amorphous S0.43Te0.43As0.07Ge0.07 by r²SCAN+rVV10 (remark: a learned potential made the glass) → harmonic vibrational heat capacity per unit mass at 100 K 0.211 J/(g K), harmonic vibrational heat capacity per unit mass at 150 K 0.251 J/(g K), harmonic vibrational heat capacity per unit mass at 200 K 0.273 J/(g K), harmonic vibrational heat capacity per unit mass at 250 K 0.286 J/(g K), harmonic vibrational heat capacity per unit mass at 300 K 0.294 J/(g K), harmonic vibrational heat capacity per unit mass at 400 K 0.303 J/(g K)
amorphous Sn0.76Mg0.24Ox by r²SCAN+rVV10 (remark: a learned potential made the glass) → harmonic vibrational heat capacity per unit mass at 500 K 0.494 J/(g K), harmonic vibrational heat capacity per unit mass at 600 K 0.510 J/(g K)